| crystal | space group | method | result |
|---|---|---|---|
| MnPd14Te | Amm2 | r²SCAN | states at the Fermi level per eV per atom of its element (Mn 3d) 0.17; states at the Fermi level per eV per atom of its element (Pd 4d) 1.16; states at the Fermi level per eV per atom of its element (Te 5s) 0.085; states at the Fermi level per eV per atom of its element (Te 5p) 0.54 |
| Sc2HfRh4Zn | R-3m | r²SCAN | states at the Fermi level per eV per atom of its element (Sc 3d) 0.23; states at the Fermi level per eV per atom of its element (Hf 5d) 0.28; states at the Fermi level per eV per atom of its element (Rh 4d) 0.14; states at the Fermi level per eV per atom of its element (Zn 3d) 0.005 |